First-principles data

When HCN (space group Imm2) is calculated with BSE on r2SCAN, the N K-edge linear dichroism is 15.902 Mb and the E_CBM − E_peak for the first N K-edge XANES peak (BSE) is 6.4 eV.